Within r2SCAN+rVV10, PbPdBr6 (space group P42/m, tetragonal) is found to have a unit-cell volume of 474.1 Å³ and a number of atoms in the cell of 16.

Within PBEsol, Al4InP2Sb3 (space group Imm2, orthorhombic) is found to have a volume of the unit cell of 527.4 Å³ and a number of formula units Z of 2.

Ni2In-type MnPtGa was studied in PBEsol, where its volume of the unit cell (6 atoms) equals 85.26 Å³ and its volume per atom equals 14.21 Å³.

Li2AuIn (space group F-43m) was studied in PBE, where its unit-cell volume (Z = 4) equals 280.1 Å³.

CaMoO3 (space group Pnma, orthorhombic) was studied in r2SCAN+U, where its volume of the unit cell equals 239.8 Å³, its number of atoms in the cell equals 20 and its volume per atom equals 11.99 Å³.

MnPd8Ge2 (space group Cm, monoclinic) was studied in r²SCAN, where its unit cell volume equals 335.7 Å³ and its number of formula units Z equals 2.

Within PET-MAD-S 1.6 (machine-learned potential), PbC5 (space group P3m1, trigonal) is found to have a unit cell volume (Z = 1) of 58.89 Å³ and a volume per atom of 9.816 Å³.

Within HSE06, Sr2Ag2Zn (space group C2/m, monoclinic) is found to have a unit cell volume (10 atoms) of 281.6 Å³.

Ga2Al3P5 (space group Cm, monoclinic) was studied in PBEsol, where its volume of the unit cell equals 406.7 Å³ and its number of formula units Z equals 2.

WNi3Zn2 (space group P4/mmm) was studied in r2SCAN+rVV10, where its unit-cell volume equals 71.66 Å³ and its number of atoms in the cell equals 6.

K2ZnGeCl6 (space group R3) was studied in AM05, where its unit cell volume (hexagonal axes, Z = 3) equals 1034 Å³.

Within LDA, body-centered cubic W is found to have a volume of the unit cell (2 atoms) of 30.78 Å³.

Within PBEsol, Fr3RbNa2BiAs (space group P3m1, trigonal) is found to have a unit cell volume (8 atoms) of 350.8 Å³.

Within r2SCAN+D3(BJ), VB2F8 (space group C2/m, monoclinic) is found to have a unit cell volume of 260.6 Å³ and a number of atoms in the cell of 22.

Within r2SCAN+D3(BJ), Cu2Al2SeS3 (space group C2) is found to have a cell volume of 301.1 Å³ and a number of formula units Z of 2.

YMgAu6 (space group C2/m, monoclinic) was studied in r²SCAN, where its volume of the unit cell (16 atoms) equals 298.1 Å³.

Ho3As2S (space group Immm, orthorhombic) was studied in r²SCAN, where its cell volume V (12 atoms) equals 274.7 Å³.

Y3Lu2AlO9 (space group P31m, trigonal) was studied in PBEsol, where its unit cell volume equals 191.0 Å³ and its number of formula units Z equals 1.

Within r2SCAN+rVV10, RbGd3O4F2 (space group P21/m) is found to have a unit cell volume of 317.8 Å³ and a number of formula units Z of 2.

NbBr4 (space group C2/m, monoclinic) was studied in HSE06+D3, where its unit-cell volume equals 552.6 Å³, its number of atoms in the cell equals 20 and its volume per atom equals 27.63 Å³.

Within HISS, Y6SnGeC2 (space group Fm-3m, cubic) is found to have a cell volume V (40 atoms) of 906.4 Å³.

Pb2ZrTiO6 (space group I4/m, tetragonal) was studied in PBE+U, where its conventional cell volume equals 269.6 Å³ and its number of atoms in the cell equals 20.

Within r²SCAN, Co3Te4 (space group C2/m) is found to have a conventional cell volume of 285.5 Å³ and a number of atoms in the cell of 14.

Co2RhNi2Al5 (space group P4mm) was studied in PBEsol, where its volume of the conventional unit cell (Z = 1) equals 118.6 Å³.

CaNiF5 (space group C2/c, monoclinic) was studied in r2SCAN+U, where its unit cell volume (Z = 4) equals 381.9 Å³.

Within PET-OMat-S (machine-learned potential), Ta2V2WMo (space group P4mm) is found to have a unit cell volume (6 atoms) of 95.06 Å³.

Within rev-vdW-DF2, LaGeI (space group R-3m, rhombohedral) is found to have a unit cell volume (hexagonal axes, Z = 6) of 584.3 Å³.

Within PBEsol, Cu2InAlSe3S (space group P1, triclinic) is found to have a conventional cell volume of 174.0 Å³ and a number of atoms in the cell of 8.

ordered ErP0.25Sb0.75 (space group Cmmm, orthorhombic) was studied in PBEsol, where its cell volume (16 atoms) equals 430.6 Å³.

TiW2Ni (space group P42/mmc) was studied in r²SCAN, where its cell volume equals 116.6 Å³ and its number of atoms in the cell equals 8.

Within PET-OMat-S (machine-learned potential), ZrV5O3 (space group P31m, trigonal) is found to have a unit cell volume (9 atoms) of 125.3 Å³ and a volume per atom of 13.93 Å³.

Sr2Pt4InAl3 (space group P-4m2) was studied in r²SCAN, where its conventional cell volume equals 205.6 Å³ and its number of formula units Z equals 1.